Computed values

film of BaF2 (111) (Fm-3m) on WSi2 (110) (I4/mmm) by r2SCAN+rVV10 (remark: this method missed its lab check) -> bulk static dielectric constant of the film material along the film normal 7.33, bulk-crystal electronic permittivity of the film material in the film's out-of-plane direction 2.30
film of MgO (100) (Fm-3m) on NiAl (110) (Pm-3m) by r2SCAN+rVV10 (remark: this method missed its lab check) -> bulk static dielectric constant of the film material along the film normal 9.38, bulk-crystal electronic permittivity of the film material in the film's out-of-plane direction 3.01